formula & space group & system & method & remark & result \\
\hline
Sr2InTaO6 & C2/m & Sn on In's site & r2SCAN with HSE06 band edges & - & unpaired electrons (charge +1) 0.00; unpaired electrons (charge 0) 1 \\
hexagonal Sr$_{4}$Ta$_{2}$O$_{9}$ & P6$_{3}$/m & $\mathrm{Eu_{Sr}}$ center, at (0, 0, 0) on the 2b Wyckoff position & r2SCAN with HSE06 band edges & - & unpaired electrons (charge +1) 6; unpaired electrons (charge 0) 7; unpaired electrons (charge -1) 8 \\
benitoite-type KMgP$_{3}$O$_{9}$ & - & $\mathrm{K_{i}}$ center & r2SCAN with HSE06 band edges & further charges may be stable & unpaired electrons (charge +1) 0.00; unpaired electrons (charge 0) 1 \\
tetragonal ordered Hg$_{0.25}$Cd$_{0.75}$Te & P$\bar{4}$m2 & $\mathrm{Mn_{Cd}}$ center, 2f site at (0.5, 0.5, 0.25) & r2SCAN+rVV10 with HSE06 band edges & - & unpaired electrons (charge 0) 5 \\
tetragonal AgCuCdSnSe$_{4}$ & I$\bar{4}$ & $\mathrm{Fe_{Sn}}$ center & r2SCAN+rVV10 with HSE06 band edges & further charges may be stable & unpaired electrons (charge 0) 4; unpaired electrons (charge -1) 5 \\
tetragonal AgCd$_{2}$InS$_{4}$ & I$\bar{4}$2m & $\mathrm{Vac_{In}}$ center & r2SCAN+rVV10 with HSE06 band edges & further charges may be stable & unpaired electrons (charge -3) 0.00 \\
tetragonal MgHgCd$_{2}$S$_{4}$ & I$\bar{4}$2m & $\mathrm{Vac_{Cd}}$ center & r2SCAN+rVV10 with HSE06 band edges & - & unpaired electrons (charge +3) 1; unpaired electrons (charge +2) 0.00; unpaired electrons (charge 0) 0.00; unpaired electrons (charge -1) 1; unpaired electrons (charge -2) 0.00 \\
beta-SiC & - & $\mathrm{La_{Si}}$ center & r2SCAN with HSE06 band edges & - & unpaired electrons (charge +2) 1; unpaired electrons (charge +1) 0.00; unpaired electrons (charge 0) 1; unpaired electrons (charge -1) 0.00 \\
tetragonal ordered Hf$_{0.5}$Ti$_{0.5}$O$_{2}$ & I4$_{1}$/a & $\mathrm{Nb_{Ti}}$ center & r2SCAN with HSE06 band edges & further charges may be stable & unpaired electrons (charge +1) 0.00; unpaired electrons (charge 0) 1 \\
orthorhombic Na$_{2}$PbI$_{4}$ & Cmmm & $\mathrm{Pb_{Na}}$ center & r2SCAN+rVV10 with HSE06 band edges & - & unpaired electrons (charge +1) 0.00; unpaired electrons (charge 0) 1; unpaired electrons (charge -1) 0.00; unpaired electrons (charge -2) 1; unpaired electrons (charge -3) 0.00 \\
triclinic CaZrGeO$_{5}$ & P$\bar{1}$ & $\mathrm{Nb_{Zr}}$ center, Wyckoff site 1a, x = 0, y = 0, z = 0 & r2SCAN with HSE06 band edges & - & unpaired electrons (charge +1) 0.00; unpaired electrons (charge 0) 1; unpaired electrons (charge -1) 0.00; unpaired electrons (charge -2) 1; unpaired electrons (charge -3) 0.00 \\
monoclinic ordered Sc$_{0.25}$Al$_{0.75}$N & Cm & $\mathrm{Vac_{Sc}}$ center & r2SCAN with HSE06 band edges & further charges may be stable & unpaired electrons (charge +3) 0.00; unpaired electrons (charge +2) 1; unpaired electrons (charge 0) 3; unpaired electrons (charge -1) 2; unpaired electrons (charge -2) 1; unpaired electrons (charge -3) 0.00 \\
tetragonal InPS$_{4}$ & I$\bar{4}$ & $\mathrm{S_{In}}$ center & r2SCAN with HSE06 band edges & - & unpaired electrons (charge +3) 0.00; unpaired electrons (charge +2) 1; unpaired electrons (charge +1) 0.00; unpaired electrons (charge 0) 1; unpaired electrons (charge -1) 0.00 \\
rhombohedral CaSc$_{2}$TiO$_{6}$ & R3 & $\mathrm{Ti_{Sc}}$ center, Wyckoff site 3a, x = 0, y = 0, z = 0.22 & r2SCAN with HSE06 band edges & further charges may be stable & unpaired electrons (charge +1) 0.00; unpaired electrons (charge 0) 1 \\
tetragonal Sr$_{2}$GaNbO$_{6}$ & I4/m & $\mathrm{F_{O}}$ center, site multiplicity 8, Wyckoff letter h, frac. coords 0.22 0.28 0 & r2SCAN with HSE06 band edges & further charges may be stable & unpaired electrons (charge +1) 0.00; unpaired electrons (charge 0) 1 \\
CsMgH3 & R-3m & Al on Mg's site, site 3b at 0 0 0.5 & r2SCAN with HSE06 band edges & further charges may be stable & unpaired electrons (charge +1) 0.00; unpaired electrons (charge 0) 1 \\